DFT results

Formula	Space group	System	Functional	Remark	Result
VO₂F	#1	-	r2SCAN meta-GGA	-	conduction-band effective mass at 3° to the b direction 1.4 m_e; electron eff. mass (5° off the (100) normal) 12 m_e; electron mass 4° off the ab-plane normal 35 m_e
Rb₂HfBr₅F	#107	-	r2SCAN+rVV10	-	m_h* (ab plane) 1.7 m_e; m_h* along c 0.90 m_e
KAuS	Cmcm	-	r2SCAN+rVV10	-	root-mean-square displacement of K along one axis at 0 K 0.067 Å; root-mean-square displacement of Au along one axis at 0 K 0.042 Å; root-mean-square displacement of S along one axis at 0 K 0.059 Å
La₂PdS₃	#15	-	r2SCAN+rVV10	elastically unstable	C46 -12.5 GPa
Cmc21 Ca3Ti2O7(100) on I-42d CaGeN2(001)	-	-	r2SCAN+rVV10	-	work of separation per unit area 2.13 J/m^2; shortest nearest-neighbor distance across the interface 1.90 Å; dipole potential step across the interface -1.54 eV
ScHf₄Se₈	#166	-	r2SCAN meta-GGA	-	C11 135 GPa; C12 30.5 GPa; C13 31.9 GPa; C33 84.4 GPa; C44 36.1 GPa; C14 -10.1 GPa
half-Heusler ZrIrSb	-	-	HSEsol	-	atomic volume 20.4 Å3/atom
HfZrO4	Pc	Al on Hf's site next to W on Hf's site, an ordered alloy	r2SCAN meta-GGA	some electrons of Al_Hf–W_Hf(-4) may be the host's own; Al_Hf–W_Hf(-4) may not be converged	metastable ε(3-/4-) − E_v 4.28 eV
Nb₂Se₃(101̄) [P2₁/m]/Rh₂O₃(001) [Pbcn] interface	-	-	r2SCAN+rVV10	-	shortest nearest-neighbor distance across the interface 1.97 Å; dipole potential step across the interface -0.95 eV
Sc₂NiCuC	#123	-	r2SCAN meta-GGA	-	color coordinate L* 75; color coordinate a* -4; CIELAB b* (+ yellow, − blue) 7; C*_ab 8
ZnAl₂Cl₈	#12	-	r2SCAN+rVV10	-	energy above the convex hull 39 meV atom⁻¹; E_coh 3.49 eV atom⁻¹; calculated density 2.41 g/cm³
bixbyite Y₂O₃	-	Liᵢ diffusion, 1+ charge state	RPA+ on r2SCAN's orbitals	this method missed its lab check	three-dimensional diffusion barrier 0.80 eV
B2 ScAl	#221	-	HSE06 hybrid DFT	-	atomic volume 19.1 Å3/atom
Ga8As7P	F-43m	-	r2SCAN meta-GGA	-	average QTAIM atomic volume of Ga 16.4 Å³; average QTAIM atomic volume of As 28.6 Å³; average QTAIM atomic volume of P 27.1 Å³
a-Si<sub>0.83</sub>La<sub>0.17</sub>O<sub>0.82</sub>N<sub>0.73</sub>	-	-	r2SCAN+rVV10	a learned potential made the glass	300 K min. thermal conductivity (Cahill-Pohl) 1.2 W m⁻¹ K⁻¹; high-temperature k_min from the Cahill model 1.4 W m⁻¹ K⁻¹; compressional wave velocity 6.76 km/s; shear-wave velocity V_S 3.79 km/s
La2H4S	R-3m	-	r2SCAN meta-GGA	-	La c-axis RMS displacement at 298 K 0.076 Å; rms vibrational amplitude of lanthanum in a direction perpendicular to c at 298 K 0.069 Å; H c-axis RMS displacement at 298 K 0.178 Å; rms vibrational amplitude of hydrogen in a direction perpendicular to c at 298 K 0.149 Å; S c-axis RMS displacement at 298 K 0.080 Å; rms vibrational amplitude of sulfur in a direction perpendicular to c at 298 K 0.088 Å